First-principles data

When WMo2O6 (P4_2/mnm) (temp. 600 K) is calculated with r2SCAN+U, the lattice thermal conductivity along the a axis is 12 W/m·K, the κL along b is 12 W/m·K and the κL,c is 11 W/m·K.

When ordered Zr2In0.5Ga0.5 (P4/mcc) is calculated with r²SCAN, the imaginary part of the interband dielectric function at 0.5 eV is 70, the imaginary part of the interband dielectric function at 0.75 eV is 35, the imaginary part of the interband dielectric function at 1 eV is 28, the imaginary part of the interband dielectric function at 1.25 eV is 23, the imaginary part of the interband dielectric function at 1.5 eV is 17 and the imaginary part of the interband dielectric function at 2 eV is 16.

We ran r2SCAN+rVV10 on Y5Si3 (0001) deposited on YNi2 (111) and found that its W_sep is 3.24 J/m² and its shortest nearest-neighbour distance across the interface is 2.84 Å.

When ZrCr2 deposited on AlSb (110) is calculated with r²SCAN, the interfacial energy is 0.45 J/m².

When CaMgAgAu (F-43m) is calculated with r²SCAN, the partial DOS of Ca 3d states at EF per eV and Ca atom is 0.52, the partial DOS of Ag 4d states at EF per eV and Ag atom is 0.025 and the partial DOS of Au 5d states at EF per eV and Au atom is 0.045.

We ran r²SCAN on the Si 2p core level of BaSi7N10 (Pc) (reference: silicon, in space group 227) and found that its binding energy relative to the valence band maximum is 99.96 eV, its core-electron binding energy shift (ΔCEBE) is 1.17 eV, its initial-state CLS is -0.38 eV and its final-state contribution to the CLS is 1.56 eV.

We ran MEAM (force field) on PtNi7 (Cmmm) (remark: without LO-TO splitting) and found that its highest-frequency Γ mode without LO–TO splitting is 291 cm⁻¹.

We ran r²SCAN on Sc2FeGe2 (C2/m) and found that its shear modulus of elasticity is 64.9 GPa, its Young's modulus (Y) is 161 GPa, its Poisson's ratio σ is 0.24, its theoretical density is 5.53 g/cm3, its modulus of hydrostatic compression is 102 GPa and its elastic anisotropy (universal index) is 0.07.